DFT results

Within r2SCAN and r2SCAN+rVV10, HgIn2Se4 [I-4] is found to have a refractive indices for light polarised (across c) of 2.787 and a refractive indices for light polarised (along c) of 2.751. lithium barium orthosilicate [#185] was studied in r²SCAN, where its refractive indices for light polarised (across c) equals 1.706 and its refractive indices for light polarised (along c) equals 1.710. Within r²SCAN, HgMgSe2 [#31] is found to have a refractive indices for light polarised (along a) of 2.660, a refractive indices for light polarised (along b) of 2.539 and a refractive indices for light polarised (along c) of 2.559. Within r2SCAN and r2SCAN+rVV10, AlZn2CuTe4 [#121] is found to have a refractive indices for light polarised (across c) of 2.870 and a refractive indices for light polarised (along c) of 2.864. SrTeSe2 [#6] was studied in r2SCAN and r2SCAN+rVV10, where its refractive indices for light polarised (at θ = 83° from z and φ = 180° from x) equals 2.495, its refractive indices for light polarised (at θ = 7° from z and φ = 0° from x) equals 3.534 and its refractive indices for light polarised (along b) equals 3.899. Ag2KAsO4 [#121] was studied in r²SCAN, where its refractive indices for light polarised (across c) equals 1.959 and its refractive indices for light polarised (along c) equals 1.898. MgSrBaP2 [#36] was studied in r2SCAN and r2SCAN+rVV10, where its refractive indices for light polarised (along a) equals 2.689, its refractive indices for light polarised (along b) equals 2.670 and its refractive indices for light polarised (along c) equals 2.699. MoW3Se4S4 [#156] was studied in r2SCAN and r2SCAN+rVV10, where its refractive indices for light polarised (across c) equals 3.788 and its refractive indices for light polarised (along c) equals 2.442.